Simulation summary

## La$_2$HfO$_5$ [C2/c, monoclinic], electron carriers
r²SCAN + SOC results
maximum PF/τ at 300 K: 4.1 ×10¹⁰ W/(m K² s)
maximum PF/τ at 600 K: 10 ×10¹⁰ W/(m K² s)
maximum PF/τ at 900 K: 16 ×10¹⁰ W/(m K² s)